SbSc₃Te₂ in Immm, No. 71 by r²SCAN+rVV10 => work of adhesion to MgO(001) by r2SCAN+rVV10 0.59 J/m², energy of the interface with MgO(001) by r2SCAN+rVV10 1.24 J/m², wetting ratio with MgO(001) by r2SCAN+rVV10 0.52